{"compound": "Fm-3m Al(100) on I-4 ZnIn2Te4(100)", "method": "r2SCAN+rVV10", "closest atomic contact across the interface [Å]": 2.74, "dipole potential step across the interface [eV]": -0.840}
{"compound": "SnGe2I6", "space_group": "C2/m", "method": "r2SCAN+rVV10", "zz component of the Sn electric-field-gradient tensor in its principal axis system [×10²¹ V/m²]": 1.32, "η of the EFG at Sn": 0.15, "zz component of the Ge electric-field-gradient tensor in its principal axis system [×10²¹ V/m²]": -0.47, "η of the EFG at Ge": 0.75, "abs(C_Q) for Ge [MHz]": 2.21, "frequency of the uppermost Ge NQR line [MHz]": 0.351}
{"compound": "BaScP2", "space_group": "Cmme", "method": "r²SCAN", "cell volume per atom [Å^3/atom]": 28}
{"compound": "Sc2ZrRh3Ge3", "space_group": "Amm2", "method": "r²SCAN", "ρλ along the worst axis [×10⁻¹⁶ Ω m²]": 53.2}
{"compound": "TaW2S4Se2", "space_group": "Cm", "method": "rev-vdW-DF2", "DOS within ~0.2 eV of E_F [states/eV per atom]": 0.354}
{"compound": "Li4Sr3CaGa3AlN8", "space_group": "P-1", "method": "r2SCAN+U ΔSCF, scaled to measurement", "estimated position of the lowest-energy 4f–5d absorption of trivalent cerium [eV]": 1.84}
{"compound": "Ga2 Ir1 La1 Ru1", "space_group": "#119", "method": "r²SCAN", "cell volume per atom [Å^3/atom]": 19}
{"compound": "Al6 O1 Si8 Sr13", "space_group": "#12", "method": "r²SCAN", "single-crystal elastic constant C44 [GPa]": 32.4, "single-crystal elastic constant C55 [GPa]": 34.9, "single-crystal elastic constant C66 [GPa]": 30.7, "single-crystal elastic constant C15 [GPa]": -4.0, "single-crystal elastic constant C25 [GPa]": 2.5, "single-crystal elastic constant C35 [GPa]": -8.3}
{"compound": "CaNiSn2", "space_group": "Cmcm", "method": "r²SCAN", "absorption cross section per unit volume of a small sphere in water from 400 to 700 nm [μm²/μm³]": 15, "absorption cross section per unit volume of a small sphere in water from 700 to 1350 nm [μm²/μm³]": 6.9}
{"compound": "RbReF6", "space_group": "R-3m", "method": "r2SCAN shifted to the HSE06 gap", "long-wavelength refractive index": 1.55, "clamped-ion dielectric permittivity ε(∞)": 2.41, "index of refraction at 589 nm": 1.46, "zero-frequency electronic birefringence Δn(0)": 0.026, "birefringence at 589 nm": 0.207, "direct absorption edge (α = 1 μm⁻¹) [eV]": 1.97}
{"compound": "Co3 Ni1", "space_group": "#194", "method": "r²SCAN", "density ρ [g/cm³]": 9.24, "cohesion energy [eV atom⁻¹]": 4.70, "density of states at the Fermi energy [per eV per atom]": 0.50}
{"compound": "Ge1 Li1 Sb1 Te3", "space_group": "#156", "method": "r2SCAN+rVV10", "cell volume per atom [Å^3/atom]": 28}
{"compound": "L12 Ni₃Al", "system": "biaxially strained by +2.4% in the (110) plane", "method": "HSE", "lowest zone-center optical phonon frequency (negative if imaginary) [cm⁻¹]": 198.9}
{"compound": "LaTeCl", "space_group": "P4/nmm", "method": "HSE", "calculated minimum direct band gap [eV]": 1.19, "calculated band gap in the presence of spin-orbit coupling [eV]": 0.88, "density ρ [g/cm³]": 5.87, "energy relative to competing phases [meV atom⁻¹]": -2}
{"compound": "C2 Hf1 Mo3 N2", "space_group": "#12", "method": "GGA-PBEsol", "heat of formation [eV atom⁻¹]": -0.5}
{"compound": "Co1 Cr3", "space_group": "#223", "method": "OFR2", "remark": "doubtful", "heat of formation [eV atom⁻¹]": 0.1}
{"compound": "Cr4 Ge1 Se8", "space_group": "#216", "method": "r²SCAN", "remark": "without scattering by electrons or spins; metallic, and in good metals electrons carry most of the heat; the lattice part leaves out scattering by electrons, so may be too high", "lattice thermal conductivity along the a axis at 300 K from the Boltzmann transport equation with r2SCAN [W/m-K]": 7.61, "κ_ph(300 K) parallel to b from the Peierls–Boltzmann equation at the r²SCAN level [W/m-K]": 7.61, "r2SCAN BTE lattice thermal conductivity along c at 300 K [W/m-K]": 7.61, "isotope-pure κ_ph at T = 300 K, averaged over directions (BTE, r2SCAN) [W/m-K]": 7.74, "LTC in the direction of easiest heat flow at 300 K from the phonon Boltzmann equation at the r2SCAN level [W/m-K]": 7.61}
{"compound": "Ge2 Rh1 Ru1 Y2", "space_group": "#26", "method": "r²SCAN", "R(450 nm) [%]": 45, "R(550 nm) [%]": 47, "R(633 nm) [%]": 45, "R(650 nm) [%]": 45}
{"compound": "Mg2MnTaO6", "space_group": "P1", "method": "r2SCAN+U shifted to the HSE06 gap", "long-wavelength refractive index": 2.05, "clamped-ion dielectric permittivity ε(∞)": 4.19, "index of refraction at 589 nm": 2.12, "zero-frequency electronic birefringence Δn(0)": 0.142, "birefringence at 589 nm": 0.173, "direct absorption edge (α = 1 μm⁻¹) [eV]": 2.90}
{"compound": "Mn1 Rh3 Sb4 Sr2", "space_group": "#115", "method": "r²SCAN", "minimum Rh–Sb interatomic distance [Å]": 2.62, "minimum Mn–Sb interatomic distance [Å]": 2.72, "minimum Sr–Sb interatomic distance [Å]": 3.48}
{"compound": "Ti7WN8", "space_group": "Fm-3m", "method": "r²SCAN", "single-crystal elastic constant C11 [GPa]": 642, "single-crystal elastic constant C12 [GPa]": 143, "single-crystal elastic constant C44 [GPa]": 158}
{"compound": "Bi2 Cs4 Hg2 Zn1", "space_group": "#12", "method": "r2SCAN+rVV10", "heat of formation [eV atom⁻¹]": -0.4}
{"compound": "As2 Ba1 Ti1", "space_group": "#63", "method": "r2SCAN+rVV10", "remark": "has imaginary modes", "minimum phonon frequency (negative if imaginary) [cm⁻¹]": -18}
{"compound": "Br2 Cl1 N1 Y2", "space_group": "#12", "method": "r2SCAN+rVV10", "energy above the convex hull [meV atom⁻¹]": 0.0, "cohesion energy [eV atom⁻¹]": 5.23, "density ρ [g/cm³]": 4.51}